Ga3AlCaO7 (P1, No. 1) / DFT (PBEsol) / unit cell volume (24 atoms): 317.8 Å³
Ir5V (Cmmm, No. 65) / r2SCAN meta-GGA / unit cell volume (Z = 2): 168.1 Å³
wurtzite-stannite HgCu2GeS4 / MACE-MPA-0 (machine-learned potential) / unit cell volume: 328.7 Å³ / number of atoms in the cell: 16
AgNi2RhMg4 (R-3m, No. 166) / DFT (PBEsol) / unit cell volume (hexagonal axes, Z = 3): 357.1 Å³
SnZn2GeAs4 (I-4, No. 82) / SevenNet-l3i5 (machine-learned potential) / unit cell volume (16 atoms): 400.3 Å³ / volume per atom: 25.02 Å³
Al2LuLaO6 (R3, No. 146) / DFT (PBE) / unit cell volume (hexagonal axes, 30 atoms): 323.4 Å³ / volume per atom: 10.78 Å³
Al2Cu5Ag (R-3m, No. 166) / rev-vdW-DF2 / unit cell volume (hexagonal axes): 319.8 Å³ / number of atoms in the cell: 24
Ca6Br5Cl7 (Amm2) / r2SCAN+rVV10 / unit cell volume: 1079 Å³ / number of formula units Z: 2